DFT results

1. Y₂Mo₀.₅Mn₁.₅O₇ in Fd3̄m, No. 227, random solid solution: r²SCAN+U mean sizes of spin moments in atomic spheres (Mn) 2.98 μB, mean sizes of spin moments in atomic spheres (Mo) 0.55 μB